First-principles data

Formula  Symmetry  Theory  Average unscreened plasma frequency [eV]
TlSn2Te3  Immm, #71  r²SCAN+rVV10, from the Fermi surface  4.13